Within r2SCAN, rutile-type IrO2 is found to have a conventional cell volume (Z = 2) of 63.66 Å³.
orthorhombic CsKAgSb (Pnma, orthorhombic) was studied in r2SCAN+rVV10, where its cell volume (Z = 4) equals 588.2 Å³.
cubic NiTe2 (Pa-3, cubic) was studied in PET-MAD-S 1.6 (machine-learned potential), where its cell volume V equals 263.1 Å³ and its number of formula units Z equals 4.
tetragonal Mo8Pd (I4/mmm, tetragonal) was studied in SG4, where its volume of the conventional unit cell equals 276.7 Å³ and its number of formula units Z equals 2.
Within r2SCAN, triclinic Mg2BeHgZn2TeS5 (P1, triclinic) is found to have a conventional cell volume (12 atoms) of 263.2 Å³.
cubic Cs2CaPbBr6 (Fm-3m, cubic) was studied in PBEsol, where its volume of the unit cell (40 atoms) equals 1535 Å³.
Within PBEsol, KLuSn2O6 (P4/mmm) is found to have a unit-cell volume (Z = 1) of 128.9 Å³.
Within r2SCAN, orthorhombic Ca2Co2NiGe5 (Ibam, orthorhombic) is found to have a cell volume of 654.4 Å³ and a number of formula units Z of 4.
monoclinic LaCl2F (C2/c, monoclinic) was studied in r2SCAN, where its volume of the conventional unit cell equals 385.4 Å³ and its number of formula units Z equals 4.
Within r2SCAN, CaB2C (P42/mbc) is found to have a cell volume V (Z = 8) of 353.9 Å³.
trigonal GeSi3 (P-3m1, trigonal) was studied in HSE06, where its unit cell volume equals 165.8 Å³, its number of formula units Z equals 2 and its volume per atom equals 20.72 Å³.
tetragonal Li2AlBSe4 (I-4, tetragonal) was studied in r2SCAN, where its conventional cell volume equals 329.0 Å³ and its number of formula units Z equals 2.
Within optB88-vdW, Sn4GeSe10 (P-3m1) is found to have a unit cell volume (15 atoms) of 399.8 Å³.
Within LDA, rhombohedral K2Sn2O3 is found to have a volume of the conventional unit cell (hexagonal axes) of 416.4 Å³, a number of atoms in the cell of 21 and a volume per atom of 19.83 Å³.
tetragonal Nb7Sn (I4/mmm, tetragonal) was studied in r2SCAN, where its volume of the unit cell equals 295.5 Å³ and its number of formula units Z equals 2.
rhombohedral LiMgF3 (R3c, rhombohedral) was studied in r2SCAN, where its cell volume V (hexagonal axes, 30 atoms) equals 295.8 Å³.
hexagonal Cs2RbTh6Ga14 (P6/mmm, hexagonal) was studied in r2SCAN+rVV10, where its unit cell volume (23 atoms) equals 634.3 Å³.
Mg6SnO7 (R-3m) was studied in PBEsol, where its conventional cell volume (hexagonal axes) equals 427.8 Å³ and its number of formula units Z equals 3.
Within PBE, trigonal Rh2Cu (P-3m1, trigonal) is found to have a cell volume of 40.53 Å³ and a number of formula units Z of 1.
tetragonal Ta2WZn (P4/mmm, tetragonal) was studied in HSE06, where its unit cell volume equals 65.89 Å³ and its number of atoms in the cell equals 4.
hexagonal RhZnAl2 (P6_3mc, hexagonal) was studied in r2SCAN, where its cell volume V equals 119.8 Å³ and its number of formula units Z equals 2.
Within r2SCAN, hP16-WB3 is found to have a unit cell volume (Z = 4) of 146.4 Å³.
Within PBEsol, tetragonal Cu2CoAl2 (I4/mmm, tetragonal) is found to have a cell volume of 126.2 Å³ and a number of atoms in the cell of 10.
Within r2SCAN, trigonal Li2SrEuP2 (P-3m1, trigonal) is found to have a unit cell volume of 129.1 Å³, a number of formula units Z of 1 and a volume per atom of 21.52 Å³.